DFT results

formula	symmetry	functional	result
TaTiZn4	F-43m, cubic	DFT (r2SCAN)	Fermi-level DOS projected onto Ti 3d orbitals (per eV per Ti atom) 0.98; Fermi-level DOS projected onto Ta 5d orbitals (per eV per Ta atom) 1.14; Fermi-level DOS projected onto Zn 3d orbitals (per eV per Zn atom) 0.015
B2CuO6Yb2	C2/m, monoclinic	DFT (r2SCAN)	Fermi-level DOS projected onto Yb 5d orbitals (per eV per Yb atom) 0.020; Fermi-level DOS projected onto Yb 4f orbitals (per eV per Yb atom) 5.03; Fermi-level DOS projected onto Cu 3d orbitals (per eV per Cu atom) 0.98; Fermi-level DOS projected onto B 2p orbitals (per eV per B atom) 0.007; Fermi-level DOS projected onto O 2p orbitals (per eV per O atom) 0.076
PSbSc4Te2	P2/m, monoclinic	DFT (r2SCAN)	Fermi-level DOS projected onto Sc 3d orbitals (per eV per Sc atom) 0.87; Fermi-level DOS projected onto Sb 5s orbitals (per eV per Sb atom) 0.005; Fermi-level DOS projected onto Sb 5p orbitals (per eV per Sb atom) 0.072; Fermi-level DOS projected onto P 3p orbitals (per eV per P atom) 0.045; Fermi-level DOS projected onto Te 5s orbitals (per eV per Te atom) 0.004; Fermi-level DOS projected onto Te 5p orbitals (per eV per Te atom) 0.083
Bi5GaSr2	I4mm, tetragonal	r²SCAN+rVV10	Fermi-level DOS projected onto Sr 4d orbitals (per eV per Sr atom) 0.28; Fermi-level DOS projected onto Ga 4s orbitals (per eV per Ga atom) 0.095; Fermi-level DOS projected onto Ga 4p orbitals (per eV per Ga atom) 0.26; Fermi-level DOS projected onto Bi 6s orbitals (per eV per Bi atom) 0.047; Fermi-level DOS projected onto Bi 6p orbitals (per eV per Bi atom) 0.58
IrSrZn3	P4/nmm, tetragonal	DFT (r2SCAN)	Fermi-level DOS projected onto Sr 4d orbitals (per eV per Sr atom) 0.53; Fermi-level DOS projected onto Ir 5d orbitals (per eV per Ir atom) 0.28; Fermi-level DOS projected onto Zn 3d orbitals (per eV per Zn atom) 0.009
YZrCu	Cmcm	DFT (r2SCAN)	Fermi-level DOS projected onto Y 4d orbitals (per eV per Y atom) 0.80; Fermi-level DOS projected onto Zr 4d orbitals (per eV per Zr atom) 0.79; Fermi-level DOS projected onto Cu 3d orbitals (per eV per Cu atom) 0.11
B6Ni12Y	R-3m, rhombohedral	DFT (r2SCAN)	Fermi-level DOS projected onto Y 4d orbitals (per eV per Y atom) 0.39; Fermi-level DOS projected onto Ni 3d orbitals (per eV per Ni atom) 0.51; Fermi-level DOS projected onto B 2p orbitals (per eV per B atom) 0.27
AlScYZn	F-43m, cubic	DFT (r2SCAN)	Fermi-level DOS projected onto Y 4d orbitals (per eV per Y atom) 0.83; Fermi-level DOS projected onto Sc 3d orbitals (per eV per Sc atom) 1.06; Fermi-level DOS projected onto Zn 3d orbitals (per eV per Zn atom) 0.014; Fermi-level DOS projected onto Al 3p orbitals (per eV per Al atom) 0.091
AlMn2Zn6	Fmmm, orthorhombic	DFT (r2SCAN)	Fermi-level DOS projected onto Mn 3d orbitals (per eV per Mn atom) 0.82; Fermi-level DOS projected onto Zn 3d orbitals (per eV per Zn atom) 0.009; Fermi-level DOS projected onto Al 3p orbitals (per eV per Al atom) 0.30
CrSnO2	R-3m	r²SCAN+U	Fermi-level DOS projected onto Cr 3d orbitals (per eV per Cr atom) 0.022; Fermi-level DOS projected onto Sn 5s orbitals (per eV per Sn atom) 0.12; Fermi-level DOS projected onto Sn 5p orbitals (per eV per Sn atom) 0.18; Fermi-level DOS projected onto O 2p orbitals (per eV per O atom) 0.023
AcGe2IrRu	I-4m2, tetragonal	DFT (r2SCAN)	Fermi-level DOS projected onto Ac 6d orbitals (per eV per Ac atom) 0.67; Fermi-level DOS projected onto Ac 5f orbitals (per eV per Ac atom) 0.088; Fermi-level DOS projected onto Ru 4d orbitals (per eV per Ru atom) 0.48; Fermi-level DOS projected onto Ir 5d orbitals (per eV per Ir atom) 0.28; Fermi-level DOS projected onto Ge 4s orbitals (per eV per Ge atom) 0.031; Fermi-level DOS projected onto Ge 4p orbitals (per eV per Ge atom) 0.20
La2MnN4	Pnma, orthorhombic	DFT (r2SCAN)	Fermi-level DOS projected onto La 5d orbitals (per eV per La atom) 0.10; Fermi-level DOS projected onto La 4f orbitals (per eV per La atom) 0.042; Fermi-level DOS projected onto Mn 3d orbitals (per eV per Mn atom) 0.80; Fermi-level DOS projected onto N 2p orbitals (per eV per N atom) 0.20
Sr2Au2Al	C2/c	DFT (r2SCAN)	Fermi-level DOS projected onto Sr 4d orbitals (per eV per Sr atom) 0.60; Fermi-level DOS projected onto Au 5d orbitals (per eV per Au atom) 0.093; Fermi-level DOS projected onto Al 3p orbitals (per eV per Al atom) 0.92
BaIn3Pt	I4mm, tetragonal	DFT (r2SCAN)	Fermi-level DOS projected onto Ba 5d orbitals (per eV per Ba atom) 0.54; Fermi-level DOS projected onto Pt 5d orbitals (per eV per Pt atom) 0.29; Fermi-level DOS projected onto In 5s orbitals (per eV per In atom) 0.061; Fermi-level DOS projected onto In 5p orbitals (per eV per In atom) 0.43
Fe3Nb4Si5	Amm2, orthorhombic	DFT (r2SCAN)	Fermi-level DOS projected onto Nb 4d orbitals (per eV per Nb atom) 0.47; Fermi-level DOS projected onto Fe 3d orbitals (per eV per Fe atom) 0.74; Fermi-level DOS projected onto Si 3p orbitals (per eV per Si atom) 0.072
PtSnTa6	Pm-3, cubic	DFT (r2SCAN)	Fermi-level DOS projected onto Ta 5d orbitals (per eV per Ta atom) 1.36; Fermi-level DOS projected onto Pt 5d orbitals (per eV per Pt atom) 0.64; Fermi-level DOS projected onto Sn 5s orbitals (per eV per Sn atom) 0.039; Fermi-level DOS projected onto Sn 5p orbitals (per eV per Sn atom) 0.26
As4HfNi4TiZr	Pm, monoclinic	DFT (r2SCAN)	Fermi-level DOS projected onto Hf 5d orbitals (per eV per Hf atom) 0.27; Fermi-level DOS projected onto Zr 4d orbitals (per eV per Zr atom) 0.30; Fermi-level DOS projected onto Ti 3d orbitals (per eV per Ti atom) 0.63; Fermi-level DOS projected onto Ni 3d orbitals (per eV per Ni atom) 0.22; Fermi-level DOS projected onto As 4s orbitals (per eV per As atom) 0.007; Fermi-level DOS projected onto As 4p orbitals (per eV per As atom) 0.078
SrAg2In2	Pnma	DFT (r2SCAN)	Fermi-level DOS projected onto Sr 4d orbitals (per eV per Sr atom) 0.56; Fermi-level DOS projected onto Ag 4d orbitals (per eV per Ag atom) 0.063; Fermi-level DOS projected onto In 5s orbitals (per eV per In atom) 0.054; Fermi-level DOS projected onto In 5p orbitals (per eV per In atom) 0.71
La2Pt4Sb3Sn	P-4m2, tetragonal	DFT (r2SCAN)	Fermi-level DOS projected onto Sb 5p orbitals (per eV per Sb atom) 0.33
EuFe4Sb12	Im-3	DFT (r2SCAN)	Fermi-level DOS projected onto Eu 5d orbitals (per eV per Eu atom) 0.23; Fermi-level DOS projected onto Eu 4f orbitals (per eV per Eu atom) 0.45; Fermi-level DOS projected onto Fe 3d orbitals (per eV per Fe atom) 0.67; Fermi-level DOS projected onto Sb 5s orbitals (per eV per Sb atom) 0.019; Fermi-level DOS projected onto Sb 5p orbitals (per eV per Sb atom) 0.15
YRhGe	Cmcm	DFT (r2SCAN)	Fermi-level DOS projected onto Y 4d orbitals (per eV per Y atom) 0.54; Fermi-level DOS projected onto Rh 4d orbitals (per eV per Rh atom) 0.25; Fermi-level DOS projected onto Ge 4s orbitals (per eV per Ge atom) 0.021; Fermi-level DOS projected onto Ge 4p orbitals (per eV per Ge atom) 0.19
BaAg3In3	Pmmn	DFT (r2SCAN)	Fermi-level DOS projected onto Ba 5d orbitals (per eV per Ba atom) 0.46; Fermi-level DOS projected onto Ag 4d orbitals (per eV per Ag atom) 0.047; Fermi-level DOS projected onto In 5s orbitals (per eV per In atom) 0.063; Fermi-level DOS projected onto In 5p orbitals (per eV per In atom) 0.46
Rh3SnSr3	Cmcm, orthorhombic	DFT (r2SCAN)	Fermi-level DOS projected onto Sr 4d orbitals (per eV per Sr atom) 0.30; Fermi-level DOS projected onto Rh 4d orbitals (per eV per Rh atom) 0.67; Fermi-level DOS projected onto Sn 5s orbitals (per eV per Sn atom) 0.055; Fermi-level DOS projected onto Sn 5p orbitals (per eV per Sn atom) 0.45
Cu6GeNbS8	P6_3mc, hexagonal	DFT (r2SCAN)	Fermi-level DOS projected onto Cu 3d orbitals (per eV per Cu atom) 0.52; Fermi-level DOS projected onto Ge 4s orbitals (per eV per Ge atom) 0.004; Fermi-level DOS projected onto Ge 4p orbitals (per eV per Ge atom) 0.032; Fermi-level DOS projected onto Nb 4d orbitals (per eV per Nb atom) 0.15; Fermi-level DOS projected onto S 3p orbitals (per eV per S atom) 0.41